formula & space group & theory & result \\
\hline
CaCu$_{4}$Au & F$\bar{4}$3m & r²SCAN & energy above the ground-state hull 77 meV per atom; atomisation energy per atom 3.72 eV atom⁻¹; density of states at the Fermi energy 0.45 per eV per atom; bare linear specific-heat coefficient γ$_{b}$ 6.36 mJ/(mol K²); mass density 9.18 g/cm³; SOC-corrected formation energy -0.210 eV atom⁻¹ \\
SrCaIr$_{2}$Si$_{2}$ & P4mm & r²SCAN & energy above the ground-state hull 29 meV per atom; atomisation energy per atom 5.41 eV atom⁻¹; density of states at the Fermi energy 0.49 per eV per atom; bare linear specific-heat coefficient γ$_{b}$ 6.96 mJ/(mol K²); mass density 7.14 g/cm³; SOC-corrected formation energy -0.820 eV atom⁻¹ \\
Sc5NiPd2 & Pbam & r²SCAN & energy above the ground-state hull 50 meV per atom; atomisation energy per atom 4.69 eV atom⁻¹; density of states at the Fermi energy 0.83 per eV per atom; bare linear specific-heat coefficient γ$_{b}$ 15.60 mJ/(mol K²); mass density 5.39 g/cm³ \\
SrSi2 & P-3m1 & PET-OMAD-S (machine-learned potential) & average linear thermal expansion coefficient at room temperature 12.86 ppm/K; mode-averaged Grüneisen parameter at room temperature 1.191; constant-pressure heat capacity at room temperature 68.37 J/(mol K); S at 298.15 K 88.23 J/(mol K) \\
V$_{3}$Sb$_{2}$S$_{6}$ & P6$_{3}$/mcm & r²SCAN & C$_{v}$(50 K) 53 J/(mol K); C$_{v}$(100 K) 120 J/(mol K); C$_{v}$(200 K) 207 J/(mol K); C$_{v}$(298 K) 239 J/(mol K); C$_{v}$(600 K) 265 J/(mol K); C$_{v}$(1000 K) 271 J/(mol K) \\
ordered Cd$_{0.5}$Zn$_{0.5}$O & P$\bar{4}$m2 & r²SCAN & vib. entropy (50 K) 6.4 J/(mol K); vib. entropy (100 K) 17.4 J/(mol K); vib. entropy (200 K) 36.4 J/(mol K); vib. entropy (298 K) 51.6 J/(mol K); vib. entropy (600 K) 83.0 J/(mol K); vib. entropy (1000 K) 107.6 J/(mol K) \\
Sr$_{2}$Ni(BO$_{3}$)$_{2}$ & C2/m & r2SCAN+U & vib. entropy (50 K) 11 J/(mol K); vib. entropy (100 K) 50 J/(mol K); vib. entropy (200 K) 133 J/(mol K); vib. entropy (298 K) 201 J/(mol K); vib. entropy (600 K) 352 J/(mol K); vib. entropy (1000 K) 480 J/(mol K) \\
Ca$_{2}$PdIn & P4/mmm & r²SCAN & energy above the ground-state hull 69 meV per atom; atomisation energy per atom 3.26 eV atom⁻¹; density of states at the Fermi energy 0.45 per eV per atom; bare linear specific-heat coefficient γ$_{b}$ 4.20 mJ/(mol K²); mass density 5.04 g/cm³ \\
LaRhAl$_{6}$ & P4/mmm & r²SCAN & energy above the ground-state hull 17 meV per atom; atomisation energy per atom 4.45 eV atom⁻¹; density of states at the Fermi energy 0.28 per eV per atom; bare linear specific-heat coefficient γ$_{b}$ 5.28 mJ/(mol K²); mass density 4.35 g/cm³ \\
La$_{8}$Au$_{2}$In & C2/m & r²SCAN & energy above the ground-state hull 97 meV per atom; atomisation energy per atom 4.09 eV atom⁻¹; density of states at the Fermi energy 1.06 per eV per atom; bare linear specific-heat coefficient γ$_{b}$ 27.5 mJ/(mol K²); mass density 7.35 g/cm³; SOC-corrected formation energy -0.403 eV atom⁻¹ \\
ScNi5B2 & Immm & r²SCAN & energy above the ground-state hull 33 meV per atom; atomisation energy per atom 5.40 eV atom⁻¹; density of states at the Fermi energy 0.57 per eV per atom; bare linear specific-heat coefficient γ$_{b}$ 10.72 mJ/(mol K²); mass density 7.18 g/cm³ \\
Ca$_{3}$ZrNb$_{2}$N$_{6}$ & C2/m & r²SCAN & energy above the ground-state hull 23 meV per atom; atomisation energy per atom 5.96 eV atom⁻¹; density of states at the Fermi energy 0.31 per eV per atom; bare linear specific-heat coefficient γ$_{b}$ 8.6 mJ/(mol K²); mass density 5.35 g/cm³ \\
Cr$_{6}$Al$_{2}$O & P$\bar{3}$m1 & PBEsol+DMFT & γ$_{el}$ 34.056 mJ/(mol K²) \\
La$_{8}$NiIn$_{3}$ & P6$_{3}$mc & r²SCAN & energy above the ground-state hull 0.0 meV per atom; atomisation energy per atom 4.06 eV atom⁻¹; density of states at the Fermi energy 0.75 per eV per atom; bare linear specific-heat coefficient γ$_{b}$ 21.1 mJ/(mol K²); mass density 6.71 g/cm³ \\
Sc$_{2}$Pt$_{3}$Cu$_{2}$ & C2/m & r²SCAN & energy above the ground-state hull 106 meV per atom; atomisation energy per atom 5.51 eV atom⁻¹; density of states at the Fermi energy 0.42 per eV per atom; bare linear specific-heat coefficient γ$_{b}$ 6.86 mJ/(mol K²); mass density 11.96 g/cm³; SOC-corrected formation energy -0.790 eV atom⁻¹ \\
FeNbTe$_{2}$ & P2$_{1}$/c & r2SCAN+rVV10 & energy above the ground-state hull 50 meV per atom; atomisation energy per atom 4.54 eV atom⁻¹; density of states at the Fermi energy 0.27 per eV per atom; bare linear specific-heat coefficient γ$_{b}$ 2.52 mJ/(mol K²); mass density 7.05 g/cm³; SOC-corrected formation energy -0.354 eV atom⁻¹ \\